DFT results

[r2SCAN meta-GGA] ordered Ta0.8Nb0.2Re in Pm: unit-cell volume (30 atoms) = 493.8 Å³, volume per atom = 16.46 Å³
[DFT (PBEsol)] CdHg3SSeTe2 in Cm: unit-cell volume = 488.2 Å³, number of formula units Z = 2
[DFT (PBEsol)] Mn-Ir-Co compound Mn2IrCo in C2/m (remark: not the ground state): unit-cell volume (Z = 2) = 90.30 Å³
[BEEF-vdW] Ga4InPSb4 in I-4: unit-cell volume = 591.2 Å³, number of formula units Z = 2, volume per atom = 29.56 Å³
[PET-MAD-S 1.6 (machine-learned potential)] SrBaF2I2 in R-3m: unit-cell volume (hexagonal axes) = 576.7 Å³, number of formula units Z = 3
[HSE06 hybrid DFT] Ba2LuAgO4 (barium lutetium silver oxide) in P4/mmm: unit-cell volume (Z = 1) = 156.7 Å³, volume per atom = 19.59 Å³
[r2SCAN meta-GGA] Y6In3O2 in I4/mmm: unit-cell volume (22 atoms) = 541.4 Å³, volume per atom = 24.61 Å³
[r2SCAN meta-GGA] LiB4 (lithium boride) in Immm: unit-cell volume = 70.20 Å³, number of atoms in the cell = 10, volume per atom = 7.020 Å³
[Stillinger-Weber (force field)] Cd2HgSSe2 in P3m1: unit-cell volume (Z = 1) = 161.1 Å³
[DFT-LDA] MgHg2Zn2Se5 (magnesium mercury zinc selenide) in I-4m2: unit-cell volume = 500.4 Å³, number of formula units Z = 2
[DFT (PBEsol)] calcium nitride fluoride in R-3m: unit-cell volume (hexagonal axes, 12 atoms) = 180.6 Å³
[DFT-LDA] InAuAsCl in P3m1: unit-cell volume (Z = 1) = 109.0 Å³
[PET-OMat-S+D3(BJ) (machine-learned potential)] Rb2KRhCl6 in P-3m1: unit-cell volume = 319.4 Å³, number of atoms in the cell = 10
[r2SCAN meta-GGA] YNiGe3 (yttrium nickel germanide) in Cmmm: unit-cell volume = 357.2 Å³, number of formula units Z = 4
[PET-OMat-S (machine-learned potential)] HgZnTe2 in P3m1: unit-cell volume (8 atoms) = 265.4 Å³, volume per atom = 33.18 Å³
[SevenNet-0+D3(BJ) (machine-learned potential)] boron monoselenide in P-3m1 (remark: doubtful: it relaxed to a cell whose proportions differ from the given one's by over 8%): unit-cell volume (Z = 2) = 62.71 Å³
[PET-OMAD-S (machine-learned potential)] Au12InSi (gold indium silicide) in R-3: unit-cell volume (hexagonal axes, Z = 3) = 723.2 Å³
[r²SCAN+rVV10] Na3ThCl7 in P63mc: unit-cell volume = 550.9 Å³, number of formula units Z = 2, volume per atom = 25.04 Å³
[DFT (PBE)] Cs2SnPbI6 (cesium tin lead iodide) in P4/m: unit-cell volume = 498.7 Å³, number of formula units Z = 1
[r2SCAN meta-GGA] MoCrAl2B2 (molybdenum chromium aluminum boride) in Amm2: unit-cell volume (Z = 2) = 130.7 Å³
[r2SCAN meta-GGA] Au4HgTl2 in R-3m: unit-cell volume (hexagonal axes) = 477.3 Å³, number of atoms in the cell = 21
[r2SCAN meta-GGA] Sc8C3N in R-3m: unit-cell volume (hexagonal axes, Z = 3) = 618.1 Å³, volume per atom = 17.17 Å³
[r2SCAN meta-GGA] CaTi2N3 (calcium titanium nitride) in Immm: unit-cell volume = 142.1 Å³, number of formula units Z = 2
[r2SCAN meta-GGA] K2CrH5 (potassium chromium hydride) in P4/mmm: unit-cell volume = 127.8 Å³, number of formula units Z = 1
[rVV10] C26H8I2F14N2O4 in P-1: unit-cell volume = 650.7 Å³, number of atoms in the cell = 56, volume per atom = 11.62 Å³
[HSE06 hybrid DFT] Zr-Fe-In compound Zr2FeIn3 in P6_3/mmc (remark: not the ground state; doubtful): unit-cell volume (Z = 2) = 247.5 Å³
[r2SCAN meta-GGA] Cu-Au compound Cu5Au in Cmmm: unit-cell volume = 150.2 Å³, number of atoms in the cell = 12
[r2SCAN meta-GGA] CoFeN2 (cobalt iron nitride) in I-42d: unit-cell volume = 164.3 Å³, number of atoms in the cell = 16
[rev-vdW-DF2] GeSb2SeTe3 in R3m: unit-cell volume (hexagonal axes) = 627.9 Å³, number of formula units Z = 3
[r²SCAN+rVV10] copper germanium telluride in Cc: unit-cell volume = 633.1 Å³, number of atoms in the cell = 24
[DFT (PBEsol)] ordered In0.4Ga0.6P in R3m: unit-cell volume (hexagonal axes, 30 atoms) = 665.4 Å³, volume per atom = 22.18 Å³
[r2SCAN meta-GGA] V-Ni-Rh compound VNi3Rh in Cm: unit-cell volume (10 atoms) = 116.2 Å³